Computed values

formula & space group & method & conduction-band mass along the layers [m0] & density of states effective mass for electrons [m0] & N$_c$ at 300 K [cm^-3] & spacing of the two lowest CBs [eV] & m$_h$ [m0] & hole eff. mass (in-plane) [m0] \\
\hline
C$_7$H$_4$O$_3$Pb & No. 14 & r²SCAN+rVV10 & 2.6 & 1.9 & 6.4e+19 & 0.02 & 3.5 & 3.3 \\
GeOSe & P21/c & r²SCAN+rVV10 & 0.32 & 0.45 & 7.6e+18 & 0.67 & 3.5 & 2.4 \\
Cd$_2$I$_3$Br & No. 25 & r²SCAN+rVV10 & 0.27 & 0.27 & 3.6e+18 & 1.18 & 1.3 & 0.97 \\
C13H8Cu2N2O5 & C2/c & r²SCAN+rVV10 & 4.7 & 8.6 & 6.4e+20 & 0.00 & 44 & 41 \\